Computed values

| Formula | Symmetry | Method | L* (CIELAB colour) | CIE a* | Yellowness (b*) | Chroma (C*$_{ab}$) |
|---|---|---|---|---|---|---|
| orthorhombic BaAuIn$_{4}$ | Cmcm, No. 63 | r²SCAN | 86 | 1 | 3 | 3 |
| Hf2NbIn | P4/mmm | r²SCAN | 73 | 4 | -5 | 6 |